Cu3PtO6 (space group R3), at 300 K by DFT-r2SCAN => κL 9.7 W/mK, lattice thermal conductivity without isotope scattering 9.7 W/mK, κL at 100 nm grain size 6.1 W/mK, lattice thermal diffusivity (D_lat) 3.0 mm²/s, CV/V 3.22 MJ/(m³ K), heat-capacity-weighted anharmonic phonon linewidth as a percentage of frequency 1.7